DFT results

With r2SCAN, we obtain for Ni4ZrMg in F-43m, no. 216 an elastic stiffness C11 of 244 GPa, an elastic stiffness C12 of 128 GPa and an elastic stiffness C44 of 94.0 GPa. Calculations on Bi3SeBr7 in P3m1 with r2SCAN shifted to the HSE06 gap + SOC yield a long-wavelength refractive index of 2.55, an ε_inf of 6.51, an optical constant n at 589 nm of 2.98, a birefringence in the long-wavelength limit of 0.120, an optical anisotropy Δn (589 nm) of 0.263 and a photon energy at which the direct absorption coefficient reaches 1 μm⁻¹ of 2.28 eV.